DFT results

Crystal & Symmetry & System & Method & 100 × F_cubic/F_harmonic at classical thermal displacements & Four-phonon percentage of the total scattering rate of heat-carrying phonons & 100 × κC/(κP + κC) \\
\hline
RbBe2(BO3)F2 & R32 & 300 K & r2SCAN & 14 & 21 & 8 \\
Ba2Mg(BO3)2 & R-3m & 600 K & r2SCAN & 20 & 33 & 30 \\
MoFeSi & F-43m & 600 K & r2SCAN & 14 & 4 & 0.00 \\
CmCl3 & P6_3/m & 600 K & r2SCAN & 23 & 11 & 22 \\